Calculated properties

At the HSE06+SOC level, the Mg0.875Zn0.125S–ZnSe0.3125S0.6875 heterointerface (substrate: Zn0.5625Cd0.4375S(001)) shows a CBM of ZnSe0.3125S0.6875 relative to Mg0.875Zn0.125S of -0.346 eV, a VBM of Mg0.875Zn0.125S relative to ZnSe0.3125S0.6875 of -1.175 eV, a calculated energy gap of Mg0.875Zn0.125S of 4.296 eV and a calculated energy gap of ZnSe0.3125S0.6875 of 2.776 eV.
At the MACE-MPA-0 (machine-learned potential) level, Zr6O3N [R3, #146] shows a polycrystalline transverse sound velocity of 3.512 km s⁻¹ and a Debye temperature ΘD from the average sound velocity of 476.1 K.
At the r²SCAN+rVV10 level, CaFe(NO)(CN)5·4H2O [P-1] shows a C24 of -0.2 GPa, a C25 of -1.6 GPa, a C26 of -5.2 GPa, a C34 of 0.7 GPa, a C35 of 0.1 GPa and a C36 of -0.7 GPa.
According to r²SCAN+rVV10, amorphous Ge11Se89 (remark: a learned potential made the glass) has a harmonic heat capacity at 100 K of 0.225 kJ/(kg K), a harmonic heat capacity at 150 K of 0.265 kJ/(kg K), a harmonic heat capacity at 200 K of 0.286 kJ/(kg K), a harmonic heat capacity at 250 K of 0.296 kJ/(kg K), a harmonic heat capacity at 300 K of 0.303 kJ/(kg K) and a harmonic heat capacity at 400 K of 0.309 kJ/(kg K).
According to DFT-HSE06, Mn3O4F2 [Cm, #8] has a largest sphere-integrated Mn moment magnitude of 3.35 μB.
According to DFT-HSE06, ordered Ba0.25Ca0.75S [P63/mmc, #194] has a calculated smallest valence-to-conduction band separation at the same k-point of 3.88 eV and a calculated Eg (with SOC) of 3.08 eV.
At the HSE03 level, a (010) slab of ordered Pt3Ge1.5Si0.5 [Amm2, #38] (film thickness 3.5 Å) (remark: doubtful: it includes the strain energy of another functional's geometry) shows a surface energy γ of 0.8 J/m^2.
At the DFT-r2SCAN level, TiPdPt6 [P4/mmm, #123] shows a shear elastic modulus of 93.1 GPa, a Young's modulus of 249 GPa, a Poisson coefficient of 0.34, a density ρ of 18.2 g cm⁻³, a hydrostatic bulk modulus of 254 GPa and a universal elastic anisotropy index of 0.28.